Computed values

crystal & symmetry & method & result \\
\hline
O3 Pd2 Rb1 & R-3m & r2SCAN meta-GGA & average phonon frequency of the Rb atoms 91 cm⁻¹; average phonon frequency of the Pd atoms 210 cm⁻¹; average phonon frequency of the O atoms 459 cm⁻¹ \\
Cr1 Mn2 S1 Se3 & Cm & r2SCAN meta-GGA & average phonon frequency of the Mn atoms 152 cm⁻¹; average phonon frequency of the Cr atoms 211 cm⁻¹; average phonon frequency of the Se atoms 141 cm⁻¹; average phonon frequency of the S atoms 236 cm⁻¹ \\
Suzuki-type Li6MgBr8 & Fm-3m & r2SCAN meta-GGA & average phonon frequency of the Li atoms 206 cm⁻¹; average phonon frequency of the Mg atoms 222 cm⁻¹; average phonon frequency of the Br atoms 95 cm⁻¹ \\